Task: estimate the GGA-PBE result for Sb [P6/mmm].
Answer: conventional cell volume 82.56 Å³ and number of atoms in the cell 3

Task: estimate the GGA-PBEsol result for CdNa2SiSeS3 [Cm].
Answer: unit cell volume (Z = 2) 337.2 Å³ and volume per atom 21.08 Å³

Q: What does r²SCAN give for FeSi3 [Pmmm]?
A: The unit cell volume (Z = 2) is 106.4 Å³.

Task: estimate the GGA-PBEsol result for HgMg3S4 [Cmmm].
Answer: unit cell volume 293.3 Å³, number of formula units Z 2 and volume per atom 18.33 Å³